Task: estimate the PET-OMat-S (machine-learned potential) result for diamond cubic Si (space group Fd-3m).
Answer: cell volume V (8 atoms) 163.4 Å³